First-principles data

LaYCu2O4 [#10] was studied in r²SCAN, where its mean bond length at the La site for 6-fold coordination equals 2.426 angstrom and its mean bond length at the Y site for 6-fold coordination equals 2.303 angstrom.